Computed values

r²SCAN predicts that tetragonal Sc-Co-Ni compound Sc₃Co₂Ni (P4/mmm, no. 123) has a cell volume V (6 atoms) of 93.30 Å³.
r²SCAN predicts that rhombohedral sodium cyanide (R3m, no. 160) has a volume of the conventional unit cell (hexagonal axes) of 140.9 Å³ and a number of atoms in the cell of 9.
HSE06+D3(BJ) gives triclinic C₂₆H₂₆Br₂N₂O₃ (P-1, no. 2) (remark: doubtful: the cell isn't fully relaxed) a volume of the conventional unit cell of 1241 Å³ and a number of formula units Z of 2.
r²SCAN predicts that monoclinic Ti-Ta-Al compound Ti₃TaAl₄ (C2/m, no. 12) has a cell volume V of 258.1 Å³, a number of atoms in the cell of 16 and a volume per atom of 16.13 Å³.
r²SCAN gives Ir5InAl4 (P4/mmm) a volume of the unit cell (10 atoms) of 141.1 Å³ and a volume per atom of 14.11 Å³.
r²SCAN gives cubic La-Co-Sn compound LaCo₄Sn₁₂ (Im-3, no. 204) a volume of the conventional unit cell of 777.2 Å³, a number of atoms in the cell of 34 and a volume per atom of 22.86 Å³.
r²SCAN+rVV10 predicts that RbPdH2 (P4/mmm) has a conventional cell volume of 60.44 Å³ and a number of formula units Z of 1.
r²SCAN gives monoclinic Mn-Hg-Tl compound MnHg₂Tl₂ (C2/m, no. 12) a unit-cell volume of 248.5 Å³, a number of atoms in the cell of 10 and a volume per atom of 24.85 Å³.